{"compound": "LiYS2", "space_group": "P4/mmm", "method": "hybrid DFT (HSE06)", "cell volume V [Å³]": 80.38, "number of formula units Z": 1}